Mn3CdGe2 (P6/mmm) was studied in PBEsol+SOC (remark: another spin order may be lower), where its net moment per formula unit equals 7.68 μB.